Simulation summary

[PET-OMat-S (machine-learned potential)] Ca₂WO₄ (space group I4/mmm) (remark: without LO-TO splitting): highest zone-center phonon frequency = 692 cm-1
[r2SCAN] Ba₅P (space group C2/m): net magnetic moment = 0.0 μB/atom
[r2SCAN] Ca₃Pt₄Si₂ (space group C2/m): states at Fermi level with spin-orbit coupling = 0.46 per eV per atom, cohesive energy with spin-orbit coupling = 5.00 eV/atom
[r2SCAN] defect chalcopyrite mercury thiogallate: rms displacement along one axis at 0 K (Hg) = 0.043 Å, rms displacement along one axis at 0 K (Ga) = 0.045 Å, rms displacement along one axis at 0 K (S) = 0.052 Å
[HSE06] ZnGaAlSeTe₃ (space group P1), using the ZnInAlSeTe₃ cell parameters: computed band gap = 2.2 eV
[HSE06+D3] BClBrI (space group P21/m), +1% biaxial strain in the (010) plane, other dimensions held: computed band gap = 4.6 eV
[r²SCAN+U] MnScIrO₆ (space group P3̄1c): mean on site force constant (Mn) = 242 N/m, mean on site force constant (Sc) = 215 N/m, mean on site force constant (Ir) = 593 N/m, mean on site force constant (O) = 193 N/m
[r²SCAN+rVV10] MoP₂(010)/Rb₂Se(111) junction (remark: this method failed a lab check: work of separation): work of separation = 0.36 J/m²
[HSE06] LiAg₃Mn₂O₆ (space group C2/m): sizes of the largest moments within atomic spheres (Mn) = 2.69 μB
[HSE06] ordered Hf₀.₅Zr₀.₅O₂ (space group Pc), tantalum-for-hafnium substitution adjacent to an aluminum-for-hafnium substitution, ordered alloy phase (remark: another spin is within 0.1 eV): net spin moment (charge -2) = 2 μB
[PBEsol+DMFT at 600 K with a fixed double counting] Ti3Mn2Hg (space group P4/mmm): magnetic ions' share of the states at the poorer edge of the gap by DMFT, taken as 0 if there is no gap or a wide band sets it = 0.00 %
[r2SCAN] Co₅Ir (space group C2/m): net magnetic moment = 1.8 μB/atom
[r²SCAN+U+rVV10] KNaFe₂Cl₆ (space group C2/c): computed band gap = 3.1 eV
[r²SCAN+rVV10 with HSE06 band edges] ordered Hg₀.₅Zn₀.₅Se (space group Pna2₁), vacant mercury site (remark: further charges may be stable): unpaired electrons (charge +2) = 0.00, unpaired electrons (charge 0) = 0.00, unpaired electrons (charge -1) = 1, unpaired electrons (charge -2) = 0.00
[r²SCAN+rVV10 with HSE06 band edges] GdNbO₄(010) with an AlGaN₂(100) [wurtzite (11-20)] overlayer (remark: 4f levels left out): valence offset (film less substrate) = 1.28 eV, conduction offset (film less substrate) = 0.487 eV
[r2SCAN] La2Au4GaAl3 (space group P-4m2): formation energy = -0.8 eV/atom